[HSE06] MgNiTi2O6 (R3, no. 146) (remark: other calculations of this phase find no net moment): magnetic moment = 2.0 μB/formula unit
[r2SCAN+rVV10] beta-FeSO4 (remark: in its own antiferromagnetic order): magnetic moment = 0.00 μB per formula unit
[r2SCAN+rVV10] NaB2N2 (Pmc21): magnetic moment = 0.00 μB per formula unit
[PBE] Ni2HfSnO6 (R3, no. 146) (remark: other calculations of this phase find no net moment): total spin moment = 4.0 μB per formula unit